crystal  space group  theory  result
La4SnCSb  Cmcm  DFT (r2SCAN)  Vzz(Sn) -7.45 ×10²¹ V/m²; η of the EFG at Sn 0.12; Vzz(C) 1.42 ×10²¹ V/m²; η of the EFG at C 0.01; Vzz(Sb) -6.64 ×10²¹ V/m²; η of the EFG at Sb 0.71
Na3Tl3MgCl8  R-3m  r²SCAN+rVV10  Vzz(Na) 0.37 ×10²¹ V/m²; η of the EFG at Na 0.19; absolute value of the nuclear quadrupole coupling constant of sodium 0.938 MHz; highest NQR transition frequency for Na 0.472 MHz; Vzz(Tl) -9.62 ×10²¹ V/m²; η of the EFG at Tl 0.40
MgMnO(AsO4)  P212121  r²SCAN+U  Vzz(Mg) -3.42 ×10²¹ V/m²; η of the EFG at Mg 0.79; absolute value of the nuclear quadrupole coupling constant of magnesium 16.5 MHz; highest NQR transition frequency for Mg 4.51 MHz; Vzz(Mn) 1.36 ×10²¹ V/m²; η of the EFG at Mn 0.84
Sc6RuGa2  P-62m  DFT (r2SCAN)  Vzz(Ru) 9.24 ×10²¹ V/m²; η of the EFG at Ru 0.00; absolute value of the nuclear quadrupole coupling constant of ruthenium 103 MHz; highest NQR transition frequency for Ru 30.8 MHz; Vzz(Ga) 8.90 ×10²¹ V/m²; η of the EFG at Ga 0.00